{"formula": "TbMgSn", "sg": "I4/mmm", "xc": "DFT-r2SCAN", "remark": "4f levels left out", "energy above hull [meV/atom]": 0.0, "states at Fermi level [per eV per atom]": 0.34, "unenhanced Sommerfeld coefficient [mJ/(mol K²)]": 2.40, "density [g/cm³]": 6.52, "formation energy with spin-orbit coupling [eV/atom]": -0.681}
{"formula": "Ta2Fe3Ir", "sg": "P6_3/mmc, no. 194", "xc": "DFT-r2SCAN", "energy above hull [meV/atom]": 51, "cohesive energy [eV/atom]": 6.41, "states at Fermi level [per eV per atom]": 0.82, "unenhanced Sommerfeld coefficient [mJ/(mol K²)]": 11.58, "density [g/cm³]": 14.16, "formation energy with spin-orbit coupling [eV/atom]": -0.252}